Computed values

## La₂NiO₆Zn (10-14) in R-3, No. 148, NM calculation
r²SCAN+U results
VBM depth below vacuum: 6.40 eV

## NaPrTe₂ (210) in Fd-3m, No. 227, terminated by NaPrTe₂ over NaPrTe₂, from the bulk band edges
r²SCAN+rVV10 results
remark: 4f levels left out
VBM depth below vacuum: 5.03 eV

## Ca₂B₂O₅ (calcium pyroborate) in P2₁/c, No. 14, (10-4) face, terminated by O over 2 O, from the bulk band edges
r2SCAN results
VBM depth below vacuum: 6.18 eV

## CaIr₂P₂ (10-10) in P3₂21, No. 154, terminated by a half-occupied layer of P over P and Ir, from the bulk band edges
r2SCAN results
VBM depth below vacuum: 5.00 eV

## Sr₂V₂O₇ (strontium pyrovanadate) in P-1, No. 2, (100) face, terminated by O over O and O, from the bulk band edges
HSE06 results
VBM depth below vacuum: 7.51 eV

## MgTe2O5 in Pbcn, (001) surface
r2SCAN results
VBM depth below vacuum: 5.29 eV

## zincblende gallium nitride (110) in F-43m, No. 216
r2SCAN results
VBM depth below vacuum: 5.92 eV
expt.: GaN (P63mc): surface ionisation energy 7.5 eV (p-type; sum of electron affinity and band gap)

## monoclinic Ba₂BiO₆Sb (001), terminated by a half-occupied layer of Bi over O, from the bulk band edges
r2SCAN results
VBM depth below vacuum: 3.48 eV